DFT-r2SCAN predicts that tetragonal N3Nb4 has a magnetization M of 0.00 μB per atom. DFT-r2SCAN gives Cr4MnRh15 [P4/mmm, no. 123] a magnetization M of 0.00 μB per atom.